r2SCAN + spin-orbit coupling run on Cu2TiTe3 (space group C2/m), holes in the valence band (remark: The undoped crystal's own electrons and holes change the coefficient by 10 μV/K or more up to 10²⁰ per cm³ at 300 K, up to 10²⁰ at 600 K and up to 10²⁰ at 900 K, and the second set's often at heavier doping and lower temperature too. Those values hang on the overlap, and on giving electrons and holes the same relaxation time. r2SCAN can close a real gap) finished: Seebeck coefficient (1e+18 cm⁻³ doping, 900 K) = 31 μV/K, Seebeck coefficient (1e+19 cm⁻³ doping, 900 K) = 34 μV/K, Seebeck coefficient (1e+20 cm⁻³ doping, 900 K) = 60 μV/K, Seebeck coefficient (1e+21 cm⁻³ doping, 900 K) = 88 μV/K
DFT-PBEsol run on MgHfAsP (space group P2/m) finished: mean atomic volume = 19.2 Å³/atom
mBEEF run on MgNi2AuN (space group P4/mmm) finished: N(E) within ~0.4 eV of EF = 0.556 states/eV per atom
DFT-r2SCAN run on triiron silicide (Fe3Si) (space group Immm) finished: μ_0M_s = 1.85 T, spin polarization P at the Fermi energy = -30 %; vs expt.: Fe3Si (Fm-3m): saturation magnetisation = 1.24 T
r2SCAN+rVV10 run on Tl2PbPuCl8 (space group P2/m) finished: energy above the hull (EAH) = 81 meV atom⁻¹, cohesive energy per atom = 3.45 eV atom⁻¹, calculated density = 5.11 g/cm^3, E_form (SOC) = -1.559 eV atom⁻¹
r2SCAN + spin-orbit coupling run on AlSiSe (space group R-3m), holes in the valence band finished: Seebeck coefficient (1e+18 cm⁻³ doping, 600 K) = 572 μV/K, Seebeck coefficient (1e+19 cm⁻³ doping, 600 K) = 374 μV/K, Seebeck coefficient (1e+20 cm⁻³ doping, 600 K) = 190 μV/K, Seebeck coefficient (1e+21 cm⁻³ doping, 600 K) = 70 μV/K
r2SCAN+U run on FeGeF6 (space group P-1) finished: density of states effective mass for electrons = 0.60 m_e, effective density of states in the conduction band at room temperature = 1.2e+19 cm^-3, gap to the next-higher conduction band in the same spin channel = 0.61 eV, hole density-of-states effective mass = 25 m_e, VB effective density of states at room temperature = 3.1e+21 cm^-3, energy separation to the next valence band of the same spin = 1.98 eV
DFT-r2SCAN run on RhAuIn4 (space group P4/mmm) finished: incompressibility = 90 GPa